Formula; Space group; Theory; Remark; Result
Mo2Ni3Ge; P63/mmc; r2SCAN meta-GGA; -; "volume of the unit cell 149.2 Å³; number of formula units Z 2"
InB3N4; P-43m; r2SCAN meta-GGA; -; "volume of the conventional unit cell (8 atoms) 64.56 Å³; volume per atom 8.070 Å³"
MoSSe; P6_3mc; GFN1-xTB (tight binding); doubtful: it relaxed to a cell whose proportions differ from the given one's by over 8%; cell volume V (Z = 2) 113.4 Å³
Sc2Mg3Pt4; C2/m; r2SCAN meta-GGA; -; "unit cell volume (18 atoms) 304.7 Å³; volume per atom 16.93 Å³"
Sc7BCl12; R3; r2SCAN meta-GGA; -; "unit cell volume (hexagonal axes) 1323 Å³; number of formula units Z 3"
rock-salt germanium selenide; Fm-3m; r2SCAN meta-GGA; -; "unit cell volume (8 atoms) 177.4 Å³; volume per atom 22.18 Å³"
Zr3MoTi4Si8; Pmm2; revPBE; -; "cell volume V (Z = 1) 262.8 Å³; volume per atom 16.42 Å³"
chalcopyrite magnesium silicon phosphide; -; SevenNet-0 (machine-learned potential); -; "unit cell volume 339.2 Å³; number of formula units Z 4"